[DFT-HSE06] BaAu2GeS4 (C2221): calculated E_g (direct) = 2.01 eV